Formula  Space group  Method  Remark  Result
AlBaGe  P-6m2, No. 187  r²SCAN+rVV10  -  conventional cell volume (3 atoms) 84.33 Å³; volume per atom 28.11 Å³
MoTiGe2Si2  F222, No. 22  PET-OMat-S (machine-learned potential)  -  conventional cell volume (Z = 4) 352.7 Å³
C10H4Br2N4S4  P21/c, No. 14  rVV10  -  conventional cell volume (48 atoms) 717.3 Å³
gadolinium indate (GdInO3)  Pnma, No. 62  DFT-r2SCAN  -  conventional cell volume 264.0 Å³; number of atoms in the cell 20
Ca2AsF  Pmmn, No. 59  DFT-r2SCAN  -  conventional cell volume (8 atoms) 178.2 Å³
BaN3Cl  P21/m, No. 11  DFT-HSE06  -  conventional cell volume (10 atoms) 197.1 Å³
vanadium triiodide (VI3)  P42/m, No. 84  r²SCAN+U+rVV10  -  conventional cell volume (16 atoms) 592.3 Å³; volume per atom 37.02 Å³
CdCa3O4  R-3m, No. 166  DFT-r2SCAN  -  conventional cell volume (hexagonal axes, Z = 6) 656.7 Å³; volume per atom 13.68 Å³
Pb4MgS3Se2  I4mm  PET-OMat-S (machine-learned potential)  -  conventional cell volume (20 atoms) 535.7 Å³; volume per atom 26.78 Å³
Ca4H6BrCl  C2/m, No. 12  SevenNet-0 (machine-learned potential)  -  conventional cell volume 352.3 Å³; number of atoms in the cell 24
InMn8V3  P3m1, No. 156  DFT-r2SCAN  -  conventional cell volume 173.9 Å³; number of formula units Z 1
Zn4TeS3  P-43m, No. 215  r²SCAN+rVV10  -  conventional cell volume 171.1 Å³; number of formula units Z 1; volume per atom 21.39 Å³
PtMo2Ti2  I4/mmm, No. 139  DFT-PBEsol  -  conventional cell volume 152.7 Å³; number of atoms in the cell 10; volume per atom 15.27 Å³
SnGeI4  P21, No. 4  HSE06+D3  -  conventional cell volume 448.6 Å³; number of formula units Z 2; volume per atom 37.38 Å³
Al3GaIn2N6  Cm, No. 8  DFT-PBEsol  -  conventional cell volume (Z = 2) 291.0 Å³
BiSn4P2  C2/m, No. 12  DFT-PBEsol  -  conventional cell volume 349.8 Å³; number of formula units Z 2; volume per atom 24.98 Å³
CuBi2S2Cl3  C2/m, No. 12  vdW-DF3-opt2  -  conventional cell volume 355.0 Å³; number of formula units Z 2
GaInPSb  P3m1, No. 156  PET-MAD-S 1.6 (machine-learned potential)  -  conventional cell volume 109.5 Å³; number of formula units Z 1
magnesium titanate (MgTiO3)  Cmcm, No. 63  rigid-ion Morse (force field)  -  conventional cell volume (20 atoms) 201.5 Å³
GdRuPdSi2  I-4m2  DFT-PBE  -  conventional cell volume 169.6 Å³; number of formula units Z 2
Ge2SiC  P-4m2  DFT-PBE  -  conventional cell volume 67.69 Å³; number of formula units Z 1
ZrMn2N4  Fd-3m, No. 227  DFT-r2SCAN  -  conventional cell volume (Z = 8) 608.7 Å³
SnBa3Br2  Immm, No. 71  DFT-r2SCAN  -  conventional cell volume 501.2 Å³; number of atoms in the cell 12
Al6WTi  P4/mmm, No. 123  EAM (force field)  doubtful: it relaxed to a cell whose proportions differ from the given one's by over 8%  conventional cell volume (Z = 1) 134.7 Å³; volume per atom 16.84 Å³